Computed values

r2SCAN+rVV10 gives Fd-3m LaRu2(111) on I4/mcm TiSb2(112) an interfacial work of separation of 2.90 J/m², a minimum atom–atom distance between film and substrate of 2.34 angstrom and a CPD of -1.84 eV.
r2SCAN+rVV10 predicts that a Bi(0001)/HgF₂(111) stack (remark: this method failed a lab check: work of separation) has an interfacial work of separation of 0.801 J/m².
r2SCAN+rVV10 gives a CdTe(111)B/Tl₂O(0001) stack an interfacial work of separation of 0.42 J/m², a minimum atom–atom distance between film and substrate of 2.85 angstrom and a potential step due to the interface dipole of 0.73 eV.
r2SCAN+rVV10 gives F-43m ZnS(110) on R-3m RbNdO2(10-14) an interfacial work of separation of 0.682 J/m², a minimum atom–atom distance between film and substrate of 1.94 angstrom and a potential step due to the interface dipole of 2.83 eV.
r2SCAN+rVV10 gives a Ba₂SnO₄(001)/cubic SrZrO₃(100) stack an interfacial work of separation of 2.57 J/m², a minimum atom–atom distance between film and substrate of 2.12 angstrom and a potential step due to the interface dipole of -1.14 eV.
r2SCAN+rVV10 gives P4mm BaTiO3(100) on I4mm Pb2ZrTiO6(110) [perovskite (100)] an interfacial work of separation of 2.59 J/m², a minimum atom–atom distance between film and substrate of 1.98 angstrom and a potential step due to the interface dipole of -2.46 eV.
r2SCAN+rVV10 predicts that a Pt(100)/CaZrO₃(100) stack, coincidence cell 4 (remark: this method failed a lab check: work of separation) has an interfacial work of separation of 1.77 J/m².
r2SCAN+rVV10 predicts that a Be(0001)/tetragonal YSi₂(103) stack has an interfacial work of separation of 1.70 J/m², a minimum atom–atom distance between film and substrate of 2.12 angstrom and a CPD of 1.10 eV.
r2SCAN+rVV10 predicts that R-3 Ba2BiSbO6(0001) on P-3m1 HfS2(0001) has an interfacial work of separation of 0.305 J/m², a minimum atom–atom distance between film and substrate of 3.23 angstrom and a potential step due to the interface dipole of -1.12 eV.
r2SCAN+rVV10 predicts that a K₃P(0001)/AlInN₂(010) [wurtzite (10-10)] stack, coincidence cell 2 has an interfacial work of separation of 1.01 J/m², a minimum atom–atom distance between film and substrate of 2.62 angstrom and a potential step due to the interface dipole of -2.11 eV.
r2SCAN+rVV10 predicts that an AlGaN₂(010) [wurtzite (10-10)]/GeS(100) stack has an interfacial work of separation of 1.22 J/m², a minimum atom–atom distance between film and substrate of 1.96 angstrom and a potential step due to the interface dipole of 0.0822 eV.
r2SCAN+rVV10 gives a SrTa₂O₆(100)/GaP(110) stack an interfacial work of separation of 1.05 J/m², a minimum atom–atom distance between film and substrate of 2.03 angstrom and a potential step due to the interface dipole of -2.18 eV.
r2SCAN+rVV10 predicts that a Ba₂ZnBi₂(010)/PbTe(100) stack has an interfacial work of separation of 0.61 J/m² and a minimum atom–atom distance between film and substrate of 3.28 angstrom.
r2SCAN+rVV10 gives a Cu(111) coating on BeO(10−10) (remark: this method failed a lab check: a work of adhesion's change between two substrates) an interfacial work of separation of 0.68 J/m², a work of adhesion Wad (at most 2γ_metal) of 0.68 J/m² and an equilibrium contact angle of 129 degrees.
r2SCAN+rVV10 predicts that a MoB(001)/Pr(0001) stack has an interfacial work of separation of 3.31 J/m², a minimum atom–atom distance between film and substrate of 2.54 angstrom and a CPD of 1.34 eV.
r2SCAN+rVV10 gives a Ti₂Se(010)/Ag₃Sn(100) stack an interfacial work of separation of 1.97 J/m², a minimum atom–atom distance between film and substrate of 2.63 angstrom and a CPD of -0.814 eV.
r2SCAN+rVV10 predicts that an IrF₃(01-12)/B₆O(01-12) stack has an interfacial work of separation of 2.91 J/m², a minimum atom–atom distance between film and substrate of 1.43 angstrom and a potential step due to the interface dipole of 1.38 eV.
r2SCAN+rVV10 gives P-4m2 InGaSb2(100) [zincblende (110)] on I-42d CuGaS2(110) an interfacial work of separation of 0.568 J/m², a minimum atom–atom distance between film and substrate of 2.57 angstrom and a potential step due to the interface dipole of -0.671 eV.
r2SCAN+rVV10 predicts that a ScAl₃(110)/Al₂TiO₅(010) stack (remark: this method failed a lab check: work of separation) has an interfacial work of separation of 1.36 J/m².
r2SCAN+rVV10 predicts that a Sc₅Si₃(0001)/Sb(0001) stack has an interfacial work of separation of 2.13 J/m², a minimum atom–atom distance between film and substrate of 2.75 angstrom and a CPD of -1.70 eV.
r2SCAN+rVV10 gives a Bi₁₂GeO₂₀(110)/Tm₂O₃(110) stack an interfacial work of separation of 1.34 J/m², a minimum atom–atom distance between film and substrate of 2.18 angstrom and a potential step due to the interface dipole of 0.934 eV.
r2SCAN+rVV10 gives P-42m AgIn5Se8(001) on I4mm Pb2ZrTiO6(110) [perovskite (100)] an interfacial work of separation of 0.59 J/m² and a minimum atom–atom distance between film and substrate of 2.25 angstrom.
r2SCAN+rVV10 predicts that a ZnSiAs₂(110)/SrTa₂O₆(001) stack has an interfacial work of separation of 0.628 J/m², a minimum atom–atom distance between film and substrate of 1.72 angstrom and a potential step due to the interface dipole of 1.22 eV.
r2SCAN+rVV10 predicts that bilayer CaCl2(H2O)2 has a work of adhesion of 0.338 J/m², an interfacial shear stiffness of 18.3 GPa/nm and an interlayer gap measured between outermost atom centers of 0.890 angstrom.
r2SCAN+rVV10 gives a SrS(100)/cubic CdSe(110) stack, coincidence cell 2 an interfacial work of separation of 0.572 J/m², a minimum atom–atom distance between film and substrate of 2.72 angstrom and a potential step due to the interface dipole of -2.04 eV.
r2SCAN+rVV10 gives a Rb₂PtCl₆(110)/BaZrO₃(110) stack an interfacial work of separation of 0.307 J/m², a minimum atom–atom distance between film and substrate of 2.83 angstrom and a potential step due to the interface dipole of 0.0416 eV.
r2SCAN+rVV10 gives a Cu₆Sn₅(001)/YRh₂(110) stack an interfacial work of separation of 3.08 J/m², a minimum atom–atom distance between film and substrate of 2.47 angstrom and a CPD of 0.304 eV.
r2SCAN+rVV10 predicts that P21/c La2Si2O7(001) on R-3m CaCN2(01-12) has an interfacial work of separation of 0.767 J/m², a minimum atom–atom distance between film and substrate of 2.26 angstrom and a potential step due to the interface dipole of 0.102 eV.
r2SCAN+rVV10 predicts that Fm-3m ZrO2(111) on Pnnm RuAs2(010) has an interfacial work of separation of 0.67 J/m², a minimum atom–atom distance between film and substrate of 2.25 angstrom and a potential step due to the interface dipole of 0.01 eV.
r2SCAN+rVV10 predicts that a 4H SiC(10-10)/CaSnF₆(01-12) stack has an interfacial work of separation of 0.498 J/m², a minimum atom–atom distance between film and substrate of 1.73 angstrom and a potential step due to the interface dipole of 0.849 eV.
r2SCAN+rVV10 predicts that an AgSbF₆(110)/ScAlN₂(110) [wurtzite (10-10)] stack has an interfacial work of separation of 1.23 J/m², a minimum atom–atom distance between film and substrate of 1.88 angstrom and a potential step due to the interface dipole of 2.20 eV.
r2SCAN+rVV10 gives P-3m1 SnSe2(0001) on Fm-3m PoO2(111) an interfacial work of separation of 0.409 J/m², a minimum atom–atom distance between film and substrate of 3.41 angstrom and a potential step due to the interface dipole of -0.378 eV.